r²SCAN+rVV10 predicts that Na2AuBi (Cmcm) has a vibrational Helmholtz free energy at 50 K of 17 meV/atom, a vibrational Helmholtz free energy at 100 K of 8 meV/atom, a vibrational Helmholtz free energy at 200 K of -24 meV/atom, a vibrational Helmholtz free energy at 298 K of -68 meV/atom, a vibrational Helmholtz free energy at 600 K of -246 meV/atom and a vibrational Helmholtz free energy at 1000 K of -543 meV/atom.
r²SCAN+rVV10 predicts that 2H-GaS has a vibrational Helmholtz free energy at 50 K of 41 meV/atom, a vibrational Helmholtz free energy at 100 K of 38 meV/atom, a vibrational Helmholtz free energy at 200 K of 22 meV/atom, a vibrational Helmholtz free energy at 298 K of -3 meV/atom, a vibrational Helmholtz free energy at 600 K of -121 meV/atom and a vibrational Helmholtz free energy at 1000 K of -336 meV/atom.
r²SCAN+U gives trigonal Ba3Nb2VO9 (No. 164) a vibrational Helmholtz free energy at 50 K of 58 meV/atom, a vibrational Helmholtz free energy at 100 K of 56 meV/atom, a vibrational Helmholtz free energy at 200 K of 45 meV/atom, a vibrational Helmholtz free energy at 298 K of 26 meV/atom, a vibrational Helmholtz free energy at 600 K of -69 meV/atom and a vibrational Helmholtz free energy at 1000 K of -253 meV/atom.
r²SCAN gives rhombohedral KAsF6 (No. 148) a vibrational Helmholtz free energy at 50 K of 58 meV/atom, a vibrational Helmholtz free energy at 100 K of 55 meV/atom, a vibrational Helmholtz free energy at 200 K of 40 meV/atom, a vibrational Helmholtz free energy at 298 K of 17 meV/atom, a vibrational Helmholtz free energy at 600 K of -90 meV/atom and a vibrational Helmholtz free energy at 1000 K of -287 meV/atom.
r²SCAN predicts that orthorhombic CoTe2 (Pnnm) has a vibrational Helmholtz free energy at 50 K of 25 meV/atom, a vibrational Helmholtz free energy at 100 K of 21 meV/atom, a vibrational Helmholtz free energy at 200 K of -1 meV/atom, a vibrational Helmholtz free energy at 298 K of -34 meV/atom, a vibrational Helmholtz free energy at 600 K of -179 meV/atom and a vibrational Helmholtz free energy at 1000 K of -431 meV/atom.
r²SCAN predicts that orthorhombic SrGeOSe2 (No. 19) has a vibrational Helmholtz free energy at 50 K of 39 meV/atom, a vibrational Helmholtz free energy at 100 K of 34 meV/atom, a vibrational Helmholtz free energy at 200 K of 13 meV/atom, a vibrational Helmholtz free energy at 298 K of -17 meV/atom, a vibrational Helmholtz free energy at 600 K of -152 meV/atom and a vibrational Helmholtz free energy at 1000 K of -388 meV/atom.
r²SCAN predicts that epsilon-Au3In has a vibrational Helmholtz free energy at 50 K of 11 meV/atom, a vibrational Helmholtz free energy at 100 K of 0.0 meV/atom, a vibrational Helmholtz free energy at 200 K of -38 meV/atom, a vibrational Helmholtz free energy at 298 K of -88 meV/atom, a vibrational Helmholtz free energy at 600 K of -286 meV/atom and a vibrational Helmholtz free energy at 1000 K of -608 meV/atom.
r²SCAN gives changoite (Na2Zn(SO4)2·4H2O) a vibrational Helmholtz free energy at 50 K of 157 meV/atom, a vibrational Helmholtz free energy at 100 K of 156 meV/atom, a vibrational Helmholtz free energy at 200 K of 148 meV/atom, a vibrational Helmholtz free energy at 298 K of 135 meV/atom, a vibrational Helmholtz free energy at 600 K of 68 meV/atom and a vibrational Helmholtz free energy at 1000 K of -66 meV/atom.
r²SCAN gives tetragonal SrNi2Ge2 (No. 139) a vibrational Helmholtz free energy at 50 K of 27 meV/atom, a vibrational Helmholtz free energy at 100 K of 23 meV/atom, a vibrational Helmholtz free energy at 200 K of 1 meV/atom, a vibrational Helmholtz free energy at 298 K of -32 meV/atom, a vibrational Helmholtz free energy at 600 K of -176 meV/atom and a vibrational Helmholtz free energy at 1000 K of -427 meV/atom.
r²SCAN gives orthorhombic BaSrSi (No. 62) a vibrational Helmholtz free energy at 50 K of 20 meV/atom, a vibrational Helmholtz free energy at 100 K of 12 meV/atom, a vibrational Helmholtz free energy at 200 K of -17 meV/atom, a vibrational Helmholtz free energy at 298 K of -57 meV/atom, a vibrational Helmholtz free energy at 600 K of -225 meV/atom and a vibrational Helmholtz free energy at 1000 K of -508 meV/atom.
r²SCAN+rVV10 predicts that Ba5P9 (Fdd2) has a vibrational Helmholtz free energy at 50 K of 33 meV/atom, a vibrational Helmholtz free energy at 100 K of 27 meV/atom, a vibrational Helmholtz free energy at 200 K of 6 meV/atom, a vibrational Helmholtz free energy at 298 K of -27 meV/atom, a vibrational Helmholtz free energy at 600 K of -168 meV/atom and a vibrational Helmholtz free energy at 1000 K of -414 meV/atom.
r²SCAN gives monoclinic BaY2Si3O10 (No. 11) a vibrational Helmholtz free energy at 50 K of 82 meV/atom, a vibrational Helmholtz free energy at 100 K of 80 meV/atom, a vibrational Helmholtz free energy at 200 K of 72 meV/atom, a vibrational Helmholtz free energy at 298 K of 56 meV/atom, a vibrational Helmholtz free energy at 600 K of -24 meV/atom and a vibrational Helmholtz free energy at 1000 K of -182 meV/atom.